We ran EAM (force field) on FeCo$_2$Ni$_4$Au in No. 25 and found that its cell volume (8 atoms) is 94.16 Å³.